Simulation summary

formula; space group; method; result; experiment
Tutton's salt Rb2Cr(SO4)2·6H2O; -; r2SCAN+U; "energy above the convex hull 26 meV/atom; ρ_calc 2.49 g cm⁻³"; -
KBH4; R-3m; r²SCAN; "energy above the convex hull 0.0 meV/atom; cohesive energy 3.18 eV per atom; ρ_calc 1.25 g cm⁻³"; KBH4 (Fm-3m): density = 1.17 g/cm³
Sr2CrO3Cl; P4/nmm; r2SCAN+U; "energy above the convex hull 0.0 meV/atom; ρ_calc 4.72 g cm⁻³"; -
Ca2PbMgBr8; P2/m; r2SCAN+rVV10; "energy above the convex hull 37 meV/atom; cohesive energy 3.57 eV per atom; ρ_calc 4.19 g cm⁻³; formation energy per atom including spin-orbit coupling -1.777 eV per atom"; -
Li3Fe4CrO8; C2/m; r2SCAN+U; "energy above the convex hull 27 meV/atom; ρ_calc 4.70 g cm⁻³"; -
KLa9Si6O26; P3; r²SCAN; "energy above the convex hull 0.0 meV/atom; cohesive energy 6.81 eV per atom; ρ_calc 5.24 g cm⁻³"; -
K2VCl4F2; C2/m; r2SCAN+U+rVV10; "energy above the convex hull 0.0 meV/atom; ρ_calc 2.57 g cm⁻³"; -
C8H15ClN4O3; P-1; r2SCAN+rVV10; "energy above the convex hull 162 meV/atom; cohesive energy 4.44 eV per atom; ρ_calc 1.51 g cm⁻³"; -